CaLaAl₃O₇ in P2₁, temperature: 300, mass of: Ca, mass: 87.6 by Boltzmann equation in PET-MAD, on a structure that the potential relaxed and DFT didn't, with Ca's mass set to 87.6 -> wave-like tunneling fraction of κL at 300 K from the Boltzmann transport equation with a machine learning potential and one element's atomic mass altered 42.98 %, relative contribution of four-phonon processes to the scattering of heat-carrying modes at 300 K, from the Boltzmann transport equation with a machine-learned potential and one element's atomic mass modified 7.9 %, phonon MFP at 50% κL accumulation at 300 K from the MLIP-based BTE with the atomic mass of one element modified 1.9 nm, phonon BTE thermal conductivity in the a direction at 300 K from an ML potential with a modified mass for one atomic species 1.00 W m⁻¹ K⁻¹, MLIP-based phonon thermal conductivity in the b direction at 300 K from Boltzmann transport theory with one element's mass artificially altered 1.73 W m⁻¹ K⁻¹, c-axis κL at 300 K (MLIP, phonon BTE, one element's mass modified) 1.73 W m⁻¹ K⁻¹
amorphous In80W20 oxide by r2SCAN+rVV10 (remark: a learned potential made the glass) -> harmonic specific heat at 500 K 0.399 J/(g K), harmonic specific heat at 600 K 0.411 J/(g K)
γ-TeO₂ in P2₁2₁2₁, Li interstitial by r2SCAN with HSE06 band edges (remark: further charges may be stable) -> trap level Et − Ev (0/+) 3.33 eV, trap depth Ec − Et (0/+) 0.91 eV
Ca₂ZnTeO₆ in R3, Sb atom occupying a Ca lattice site (site 1 of 2), 1 out of 6 by DFT (PBEsol) -> a 5.578 angstrom, c lattice constant 13.78 angstrom, doped-site bond distance d_avg, averaged over the 6 nearest neighbours 2.315 angstrom, ΔV/V (per-atom volumes) 3.603 %
LaZn₄Ga₃ in P4/mmm by DFT (r2SCAN) -> Zn NQCC (absolute value) 6.30 MHz, max. NQR freq. (Zn) 1.88 MHz
Mg₅O₄(OH)₂ in P-3m1 by r2SCAN+rVV10 -> electron band mass 0.58 m₀
AuSn₂ in I4/mcm by DFT (r2SCAN) -> unscreened plasma frequency 6.95 eV, RMS Fermi velocity 11.6 ×10⁵ m/s, bulk resistivity × electron mean free path 12.3 ×10⁻¹⁶ Ω m², smallest principal plasma frequency 6.93 eV, largest intraband plasma frequency 6.98 eV, ρλ product along the best axis 12.3 ×10⁻¹⁶ Ω m²
Y₃Pd₄(10-11) slab in R-3, terminated by a half layer of Pd, with Pd and Y beneath by DFT (r2SCAN) -> out-of-plane displacement of outer palladium atoms (positive away from the slab centre) -0.43 angstrom
CoPdNi2Si4 in Pm, +3% biaxial strain in the (001) plane by DFT (r2SCAN) (remark: doubtful) -> E_strained − E_unstrained 19.89 meV atom⁻¹
Zr₂Zn₃In in Fmmm by DFT (r2SCAN) -> compression modulus 108 GPa
IrSiS in P2₁/c by HSE06 + spin-orbit coupling -> intrinsic σ/τ along the most conductive axis at 900 K 0.00031 ×10¹⁸ per Ω m s, intrinsic conductivity per relaxation time σ/τ at 900 K along the second most conductive axis 0.00025 ×10¹⁸ per Ω m s, lowest principal conductivity over scattering time at 900 K without doping 0.00022 ×10¹⁸ per Ω m s
NiSi₂P₃(011) slab in Imm2, Ni-terminated, with P beneath by DFT (r2SCAN) -> work function φ 5.1 eV
La₂PtAu₂ in C2/m by DFT (r2SCAN) (remark: metallic, and in good metals electrons carry most of the heat) -> Pugh ratio (K/G) 3.17, longitudinal sound velocity 2.88 km s⁻¹, S-wave velocity VS 1.36 km s⁻¹, mean sound speed 1.53 km s⁻¹, Debye temperature 155 K, lower limit of lattice thermal conductivity 0.36 W m⁻¹ K⁻¹
Li₃DySb₂(0001) slab in P-3m1, terminated by a half layer of Li, with Li and Sb beneath by DFT (r2SCAN) -> average surface stress (fxx + fyy)/2 (positive in tension) 0.0 N/m
In₄GaAlNP₅ in Cm by PET-MAD-S 1.6 (machine-learned potential) -> mean atomic volume 22 A^3/atom
K₆MoBr₁₂ in R-3 by r2SCAN+rVV10 -> zz component of the K electric-field-gradient tensor in its principal axis system -1.87 ×10²¹ V/m², EFG asymmetry (K) 0.91, K NQCC (absolute value) 2.72 MHz, max. NQR freq. (K) 1.54 MHz, zz component of the Mo electric-field-gradient tensor in its principal axis system 1.36 ×10²¹ V/m², EFG asymmetry (Mo) 0.00